First-principles data

We ran r²SCAN on Ba2 Li7 (R-3m) and found that its reflectance at 450 nm is 73 %, its reflectance at 550 nm is 77 %, its reflectance at 633 nm is 80 % and its reflectance at 650 nm is 81 %.
We ran r²SCAN on Ag1 Ho1 Se2 (P212121) and found that its minimum silver–selenium bond distance d_min is 2.71 Å and its minimum holmium–selenium bond distance d_min is 2.84 Å.
When the (103) Ge2 Np1 Rh2 surface (I4/mmm) (outermost layer Rh, subsurface Ge) is calculated with r²SCAN, the surface energy γ is 1.2 J/m^2.
We ran GGA-PBEsol on Ba1 Bi1 F1 Sr1 (P4/nmm) (remark: doubtful) and found that its average electronic part of the relative permittivity is 7.799 and its n∞ (orientational average) is 2.793.